DFT results

With DFT-r2SCAN, we obtain for γ-tungstic oxide an ion-clamped dielectric constant of 5.30, a lowest optical phonon frequency ω_opt(Γ) of 40 1/cm, a highest phonon frequency at Γ with the non-analytical term correction of 1076 1/cm and an average frequency of the IR-active modes of 116 1/cm. As measured, it has an electronic permittivity of 5 (300 K).